DFT results

At the DFT-PBEsol level, tetragonal YC2 (I4/mmm) shows a conventional cell volume of 80.76 Å³ and a number of atoms in the cell of 6. According to r2SCAN+rVV10, Mn3Ge2O9H4 (P31m, no. 157) has a unit cell volume (18 atoms) of 200.2 Å³. According to DFT-r2SCAN, CaSrBa2S4 (Imma, no. 74) has a volume of the unit cell of 932.3 Å³ and a number of atoms in the cell of 32. At the LAK level, ZrTi6N7 (R-3m) shows a cell volume V (hexagonal axes, 42 atoms) of 426.5 Å³. According to HISS, In4HgAs4S (R3m, no. 160) has a unit-cell volume (hexagonal axes) of 823.7 Å³ and a number of atoms in the cell of 30. According to DFT-PBEsol, VSb (P6/mmm, no. 191) has a volume of the conventional unit cell (6 atoms) of 113.5 Å³. According to PET-MAD-S 1.6 (machine-learned potential), SiGe (Fmmm, no. 69) has a conventional cell volume (16 atoms) of 362.2 Å³. According to DFT-PBEsol, Rh3W (P63/mmc, no. 194) has a unit-cell volume (Z = 2) of 110.9 Å³. According to DFT-r2SCAN, Nb3CS2 (R-3m, no. 166) has a conventional cell volume (hexagonal axes) of 259.0 Å³ and a number of atoms in the cell of 18. According to EAM (force field), CuAu2 (Pnma, no. 62) has a unit cell volume (Z = 4) of 178.2 Å³. At the DFT-r2SCAN level, Cu3Li3O4 (Cmmm, no. 65) shows a unit cell volume (20 atoms) of 192.2 Å³. At the DFT-r2SCAN level, Rh4RuHf5 (P4/mmm, no. 123) shows a unit cell volume of 171.1 Å³ and a number of atoms in the cell of 10.